Simulation summary

According to DFT-HSE06, rhombohedral Cu3VO3Te in R3m has a lowest optical phonon at the zone centre (negative if imaginary) of -95.84 cm⁻¹.
At the BLYP level, K3In2Br5 in I4/mmm shows a lowest optical phonon at the zone centre (negative if imaginary) of 21.23 cm⁻¹.
According to r2SCAN+D3(BJ), WMo3SSe7 in P3m1 (at 3 GPa) has a lowest optical phonon at the zone centre (negative if imaginary) of 23.44 cm⁻¹.
At the DFT-PBEsol level, Ti3Mo2Zn in P4/mmm shows a lowest optical phonon at the zone centre (negative if imaginary) of 79.58 cm⁻¹, a resistivity from phonons at 300 K (in the basal plane) of 28.56 μΩ cm, a resistivity from phonons at 300 K (along c) of 51.27 μΩ cm, an electron-phonon coupling constant λ of 0.904 and an electrons' mean free path at 300 K of 2.490 nm.